DFT results

| crystal | symmetry | system | functional | result |
|---|---|---|---|---|
| Ag3GeF8 | #21 | - | DFT (r2SCAN) | N_4d(EF) of Ag in states/(eV·Ag atom) 1.17; N_4s(EF) of Ge in states/(eV·Ge atom) 0.002; N_4p(EF) of Ge in states/(eV·Ge atom) 0.003; N_2p(EF) of F in states/(eV·F atom) 0.19 |
| NiSn | #194 | at the lattice parameters of IrSn | DFT (r2SCAN) | lowest optical phonon frequency at Γ (imaginary shown as negative) 101.5 1/cm |
| AlPSe3S(021) surface | #1 | 2 Se termination above AlP, from the bulk band edges | hybrid DFT (HSE06) | surface electron affinity χ 4.52 eV |
| C8H24Ge4MnN2S10 | I-4 | - | r²SCAN+rVV10 | max. atomic-sphere spin moment ms 4.21 μB |
| Ni5In3 | Cmmm | +1.6% biaxial strain in the (010) plane | DFT (r2SCAN) | DOS within ~0.2 eV of EF 0.567 states/eV per atom; energy difference ΔE with respect to the unstrained lattice 4.065 meV atom⁻¹; half-trace of the in-plane stress tensor (compression negative) 2.843 GPa |
| AgGa2Al5 | #69 | - | LDA (VWN) | DOS within ~0.2 eV of EF 0.329 states/eV per atom |
| LiMnCl3 | #12 | - | DFT (r2SCAN) | volume per atom 21.0 Å³ per atom |
| Cd3O2Cl2 | P21/c | electrons | HSE06 + SOC | highest power factor normalised by the relaxation time at room temperature 2.1 ×10¹⁰ W/(m K² s); highest power factor normalised by the relaxation time at 600 K 5.8 ×10¹⁰ W/(m K² s); highest power factor normalised by the relaxation time at 900 K 10 ×10¹⁰ W/(m K² s) |
| PaHTeS | #160 | - | r²SCAN+rVV10 shifted to the HSE06 gap | ordinary index no at 589 nm (E ⊥ c) 4.66; real part of the refractive index for E ∥ c at 589 nm 4.12 |
| In3Sn | #139 | - | DFT (r2SCAN) | E_f 0.06 eV atom⁻¹ |
| Rb2NpO2F4 | C2/m | - | r²SCAN shifted to the HSE06 gap | refractive index extrapolated to infinite wavelength 1.58; electronic contribution to the dielectric constant 2.50; refractive index n (λ = 589 nm) 1.59; birefringence Δn at long wavelengths 0.165; refractive-index anisotropy at 589 nm 0.170; Abbe number Vd 64 |
| RbK2TeF | #123 | - | r²SCAN + SOC | valence-band spin-orbit splitting ΔSO 0.69 eV; magnitude of the valence-band spin splitting 0.00 meV; VB spin-splitting coefficient α 0.00 eV Å; spin splitting ΔCB 0.00 meV; CB spin-splitting coefficient α 0.00 eV Å |